Calculated properties

| formula | system | theory | lattice thermal conductivity (κ_xx + κ_yy + κ_zz)/3 at 600 K in r2SCAN [W/(m·K)] | lowest principal lattice thermal conductivity at 600 K from the phonon Boltzmann equation with r2SCAN force constants [W/(m·K)] | ratio of κ_L in the most conductive direction to that in the least conductive at 600 K (Boltzmann transport, r²SCAN) | average relative linewidth ⟨Γ/ω⟩ at 600 K from the r2SCAN phonon Boltzmann equation [%] | relative coherence contribution to the lattice thermal conductivity at 600 K (BTE, r2SCAN) [%] |
|---|---|---|---|---|---|---|---|
| normal spinel magnesium aluminum oxide | temperature: 600 | Boltzmann equation in r2SCAN | 15.4 | 15.42 | 1.00 | 1.90 | 9.00 |